Calculated properties

With DFT-r2SCAN, we obtain for La$_2$Pd$_6$AsP (Pmmn, no. 59) a reflectance at a wavelength of 450 nm of 42 %, a reflectance at a wavelength of 550 nm of 49 %, a reflectance at a wavelength of 633 nm of 49 % and a reflectance at a wavelength of 650 nm of 49 %.
With DFT-r2SCAN, we obtain for La$_2$Rh$_3$AlSi$_4$ (P$\bar{4}$m2, no. 115) a reflectance at a wavelength of 450 nm of 44 %, a reflectance at a wavelength of 550 nm of 45 %, a reflectance at a wavelength of 633 nm of 45 % and a reflectance at a wavelength of 650 nm of 48 %.
Calculations on Y$_3$Zn$_3$Si$_2$ (Cmcm, no. 63) with DFT-r2SCAN yield a reflectance at a wavelength of 450 nm of 41 %, a reflectance at a wavelength of 550 nm of 49 %, a reflectance at a wavelength of 633 nm of 52 % and a reflectance at a wavelength of 650 nm of 51 %.
With DFT-r2SCAN, we obtain for MgZrPtAu (F$\bar{4}$3m, no. 216) a reflectance at a wavelength of 450 nm of 39 %, a reflectance at a wavelength of 550 nm of 42 %, a reflectance at a wavelength of 633 nm of 51 % and a reflectance at a wavelength of 650 nm of 54 %.